First-principles data

Nd2Pd2O5 in P42/m
functional: r2SCANh
unit cell volume (Z = 2): 241.4 Å³

orthorhombic CuAg in Pmmn
functional: GGA-PBEsol
unit cell volume (4 atoms): 56.75 Å³

Hf4Mo3Mn5 in P-6m2
functional: GGA-PBEsol
cell volume V (Z = 1): 181.6 Å³

orthorhombic Ga$_{2}$Al$_{2}$As$_{3}$P in Fmm2
functional: PET-MAD-S 1.6 (machine-learned potential)
volume of the conventional unit cell: 711.6 Å³
number of formula units Z: 4
volume per atom: 22.24 Å³

orthorhombic In$_{5}$PAsSb$_{3}$ in Imm2
functional: GGA-PBEsol
cell volume: 626.6 Å³
number of atoms in the cell: 20

tetragonal silicon(IV) sulfide in I$\bar{4}$2d
functional: r²SCAN
volume of the conventional unit cell (Z = 4): 268.3 Å³

monoclinic AlB$_{2}$AsPSb in Cm
functional: PET-OMat-S (machine-learned potential)
unit cell volume: 427.5 Å³
number of atoms in the cell: 24

Ni2TiAl in Fm-3m
functional: MACE-MPA-0 (a learned potential that was trained on PBE), at its own relaxed structure and not DFT's
cell volume (Z = 4): 203.2 Å³
volume per atom: 12.70 Å³